Calculated properties

At the r²SCAN+rVV10 level, La2SbTe (#59) shows a V_zz(Sb) of 2.24 ×10²¹ V/m², a Sb quadrupolar asymmetry parameter η_Q of 0.69, an abs(C_Q) for Sb of 29.4 MHz, a highest NQR transition frequency for Sb of 8.19 MHz, a V_zz(Te) of 1.35 ×10²¹ V/m² and a Te quadrupolar asymmetry parameter η_Q of 0.66.
According to r2SCAN, ScMnNi (#74) has a V_zz(Sc) of 1.90 ×10²¹ V/m², a Sc quadrupolar asymmetry parameter η_Q of 0.43, an abs(C_Q) for Sc of 10.1 MHz, a highest NQR transition frequency for Sc of 2.13 MHz, a V_zz(Mn) of -4.35 ×10²¹ V/m² and a Mn quadrupolar asymmetry parameter η_Q of 0.30.
At the r²SCAN+rVV10 level, Rb2PbHgI6 (P1) shows a V_zz(Pb) of 23.4 ×10²¹ V/m² and a Pb quadrupolar asymmetry parameter η_Q of 0.57.
According to r2SCAN, TaAl (#65) has a V_zz(Ta) of 18.0 ×10²¹ V/m², a Ta quadrupolar asymmetry parameter η_Q of 0.19, an abs(C_Q) for Ta of 1382 MHz, a highest NQR transition frequency for Ta of 295 MHz, a V_zz(Al) of -2.65 ×10²¹ V/m² and an Al quadrupolar asymmetry parameter η_Q of 0.14.
At the r2SCAN level, LiYHfS4 (#74) shows a V_zz(Li) of 0.014 ×10²¹ V/m², a Li quadrupolar asymmetry parameter η_Q of 0.14, an abs(C_Q) for Li of 0.013 MHz, a highest NQR transition frequency for Li of 0.007 MHz, a V_zz(Y) of 3.01 ×10²¹ V/m² and an Y quadrupolar asymmetry parameter η_Q of 0.88.
According to r2SCAN, CaThN2 (#141) has a V_zz(Ca) of 4.20 ×10²¹ V/m², a Ca quadrupolar asymmetry parameter η_Q of 0.00, an abs(C_Q) for Ca of 4.14 MHz, a highest NQR transition frequency for Ca of 0.888 MHz, a V_zz(Th) of -13.3 ×10²¹ V/m² and a Th quadrupolar asymmetry parameter η_Q of 0.00.
According to r2SCAN, WSb2O6 (#41) has a V_zz(W) of -25.0 ×10²¹ V/m², a W quadrupolar asymmetry parameter η_Q of 0.39, a V_zz(Sb) of -38.8 ×10²¹ V/m², a Sb quadrupolar asymmetry parameter η_Q of 0.53, an abs(C_Q) for Sb of 509 MHz and a highest NQR transition frequency for Sb of 146 MHz.
According to r2SCAN, Ca2Pd2Al (#43) has a V_zz(Ca) of -2.77 ×10²¹ V/m², a Ca quadrupolar asymmetry parameter η_Q of 0.85, an abs(C_Q) for Ca of 2.73 MHz, a highest NQR transition frequency for Ca of 0.540 MHz, a V_zz(Pd) of -10.9 ×10²¹ V/m² and a Pd quadrupolar asymmetry parameter η_Q of 0.46.
At the r²SCAN+U level, K3CdMn2F9 (P-3m1) shows a V_zz(Cd) of -0.70 ×10²¹ V/m², a Cd quadrupolar asymmetry parameter η_Q of 0.00, a V_zz(Mn) of 0.147 ×10²¹ V/m², a Mn quadrupolar asymmetry parameter η_Q of 0.00, an abs(C_Q) for Mn of 1.17 MHz and a highest NQR transition frequency for Mn of 0.352 MHz.
At the r2SCAN level, NiPd2Cu (#123) shows a V_zz(Ni) of 3.76 ×10²¹ V/m², a Ni quadrupolar asymmetry parameter η_Q of 0.00, an abs(C_Q) for Ni of 14.7 MHz, a highest NQR transition frequency for Ni of 7.36 MHz, a V_zz(Pd) of -2.12 ×10²¹ V/m² and a Pd quadrupolar asymmetry parameter η_Q of 0.27.
According to r2SCAN, Na2Y2HfS6 (#12) has a V_zz(Hf) of -5.46 ×10²¹ V/m², a Hf quadrupolar asymmetry parameter η_Q of 0.04, an abs(C_Q) for Hf of 445 MHz and a highest NQR transition frequency for Hf of 95.2 MHz.
According to r²SCAN+rVV10, C13H14BrNO2S2 (#2) has a V_zz(N) of -7.34 ×10²¹ V/m², a N quadrupolar asymmetry parameter η_Q of 0.23, an abs(C_Q) for N of 3.63 MHz, a highest NQR transition frequency for N of 2.93 MHz, a V_zz(Br) of 75.3 ×10²¹ V/m² and a Br quadrupolar asymmetry parameter η_Q of 0.09.
At the r²SCAN+rVV10 level, Sr2CaP4 (#43) shows a V_zz(Sr) of -2.14 ×10²¹ V/m², a Sr quadrupolar asymmetry parameter η_Q of 0.96, an abs(C_Q) for Sr of 15.8 MHz, a highest NQR transition frequency for Sr of 2.43 MHz, a V_zz(Ca) of 2.85 ×10²¹ V/m² and a Ca quadrupolar asymmetry parameter η_Q of 0.55.
According to r2SCAN, CdReO4I (C2/m) has a V_zz(Cd) of 6.99 ×10²¹ V/m², a Cd quadrupolar asymmetry parameter η_Q of 0.24, a V_zz(Re) of -2.44 ×10²¹ V/m², a Re quadrupolar asymmetry parameter η_Q of 0.59, an abs(C_Q) for Re of 115 MHz and a highest NQR transition frequency for Re of 32.4 MHz.
At the r2SCAN level, Ca5Pd2Ag2 (#64) shows a V_zz(Pd) of -6.13 ×10²¹ V/m², a Pd quadrupolar asymmetry parameter η_Q of 0.14, an abs(C_Q) for Pd of 97.8 MHz, a highest NQR transition frequency for Pd of 29.2 MHz, a V_zz(Ag) of -1.06 ×10²¹ V/m² and an Ag quadrupolar asymmetry parameter η_Q of 0.32.
According to r2SCAN, Ca5Ge3H (#140) has a V_zz(H) of 0.07 ×10²¹ V/m², a H quadrupolar asymmetry parameter η_Q of 0.00, an abs(C_Q) for H of 0.0052 MHz and a highest NQR transition frequency for H of 0.0039 MHz.